formula	space group	theory	largest local moment [μB]	J_s [T]	absolute value of the spin polarization at E_F [%]	magnetic energy difference ΔE = E_other − E_FM (lowest-energy other order) [meV per magnetic atom]
tetragonal RhYSi	P4/nmm	r²SCAN+rVV10	0.10	0.06	26	16.3